Calculated properties

With r2SCAN with HSE06 band edges, we obtain for interstitial H in PtSiSb (Pbca) (in the growth that favours it most) a formation energy with the Fermi level at midgap of 1.65 eV. Calculations on O on F's site in C20H10BF2N3S4 (P-1) (site 2i at 0.4 0.78 0.13, in equilibrium with the phases into which the crystal would decompose) with r2SCAN+rVV10 with HSE06 band edges yield a formation energy with the Fermi level at midgap of 1.93 eV. With r2SCAN+rVV10 with HSE06 band edges, we obtain for an Al monovacancy in ordered AgIn₀.₅Al₀.₅Se₂ (I4̄) (in the growth that favours it most) (remark: further charges may be stable) a formation energy with the Fermi level at midgap of 1.90 eV. Calculations on Li at the Zn position in GaZn₂PN₄ (I4̄) (site 2c at 0 0.5 0.25, in equilibrium with the phases into which the crystal would decompose) with r2SCAN with HSE06 band edges (remark: further charges may be stable) yield a formation energy with the Fermi level at midgap of 0.81 eV. Calculations on interstitial Hg in HgNa₄P₂ (R3̄m) (in the growth that favours it most) with r2SCAN+rVV10 with HSE06 band edges yield a formation energy with the Fermi level at midgap of 0.60 eV. Calculations on Mg on Sc's site in YSc2N3 (P-3m1) (in the growth that favours it most) with r2SCAN with HSE06 band edges yield a formation energy with the Fermi level at midgap of 0.98 eV. With r2SCAN with HSE06 band edges, we obtain for N at the O position in dysprosia (P3̄m1) (site 1a at 0 0 0, in the growth that favours it most) a formation energy with the Fermi level at midgap of 0.94 eV. With r2SCAN+rVV10 with HSE06 band edges, we obtain for F on S's site in Bi2AsS2 (C2/m) (site 4i at 0.33 0 0.42, in the growth that favours it most) (remark: further charges may be stable) a formation energy with the Fermi level at midgap of 0.65 eV. Calculations on Tm at the Hg position in Ga₄HgAs₄Se (R3m) (in the growth that favours it most) with r2SCAN+rVV10 with HSE06 band edges yield a formation energy with the Fermi level at midgap of 1.46 eV. Calculations on a B-on-Al antisite defect in Ba₈Al₁₀O₄₁B₁₂ (P1̄) (site 2i at 0.05 0.16 0.01, in the growth that favours it most) with r2SCAN with HSE06 band edges (remark: further charges may be stable) yield a formation energy with the Fermi level at midgap of 0.62 eV. With r2SCAN with HSE06 band edges, we obtain for a F monovacancy in Mg₂BO₃F (Pnma) (in the growth that favours it most) (remark: further charges may be stable) a formation energy with the Fermi level at midgap of 1.19 eV. Calculations on Tb at the In position in ordered In₀.₈₇₅Ga₀.₁₂₅P (F4̄3m) (site 24g at 0.0 0.25 0.25, in the growth that favours it most) with r2SCAN+rVV10 with HSE06 band edges yield a formation energy with the Fermi level at midgap of 1.81 eV. Calculations on a Sr monovacancy in Mo₂Sr₅N₇ (P1̄) (site 2i at 0.1 0.21 0.42, in the growth that favours it most) with r2SCAN with HSE06 band edges (remark: further charges may be stable) yield a formation energy with the Fermi level at midgap of 1.37 eV. With r2SCAN with HSE06 band edges, we obtain for P at the Si position in ordered Ge₀.₂₅Si₀.₇₅O₂ (P3₂21) (site 3a at 0.73 0 2/3, in the growth that favours it most) a formation energy with the Fermi level at midgap of -0.03 eV. Calculations on As on Se's site in 2H-MoSe2 (P63/mmc) (in the growth that favours it most) with r2SCAN+rVV10 with HSE06 band edges (remark: The perfect crystal gains by a distortion that a defect or a carrier set off in another calculation, so it is probably unstable at 0 K, and these numbers are for the undistorted form) yield a formation energy with the Fermi level at midgap of 0.38 eV. With r2SCAN with HSE06 band edges, we obtain for a H interstitial defect in silver(I) carbonate (P2₁/m) (in equilibrium with the phases into which the crystal would decompose) (remark: further charges may be stable) a formation energy with the Fermi level at midgap of 1.42 eV.